DFT results

Within r²SCAN+D4, Sb2Te2Se (R-3m) is found to have a theoretical density of 6.19 g/cm3 and a formation energy ΔEcp relative to the most competing phases of 37 meV/atom.

KCuTe2 (P4/nmm) was studied in DFT (r2SCAN), where its theoretical density equals 5.02 g/cm3, its formation energy ΔEcp relative to the most competing phases equals 16 meV/atom, its cohesion energy equals 2.89 eV/atom and its N(EF) equals 0.40 per eV per atom.

Within r²SCAN+U, Li3Cu2FeO6 (C2/m) is found to have a theoretical density of 4.74 g/cm3 and a formation energy ΔEcp relative to the most competing phases of 28 meV/atom.

Na2Mo3As3 (P-6m2) was studied in r²SCAN+rVV10, where its theoretical density equals 5.58 g/cm3, its formation energy ΔEcp relative to the most competing phases equals 43 meV/atom, its cohesion energy equals 4.03 eV/atom and its N(EF) equals 0.42 per eV per atom.

L12 HfRh3 was studied in DFT (r2SCAN), where its theoretical density equals 13.47 g/cm3, its cohesion energy equals 6.45 eV/atom and its N(EF) equals 0.80 per eV per atom.

K5Nb3O10 (R3m) was studied in DFT (r2SCAN), where its theoretical density equals 3.55 g/cm3 and its cohesion energy equals 5.42 eV/atom.

fcc ScH2 was studied in DFT (r2SCAN), where its theoretical density equals 2.89 g/cm3, its formation energy ΔEcp relative to the most competing phases equals -33 meV/atom, its cohesion energy equals 3.64 eV/atom and its N(EF) equals 0.22 per eV per atom. Experiment gives ScH2 (Fm-3m) a density of 2.851 g/cm³ (X-ray).

Within r²SCAN+rVV10, RbAlSe2 (C2/c) is found to have a theoretical density of 3.65 g/cm3 and a cohesion energy of 3.83 eV/atom.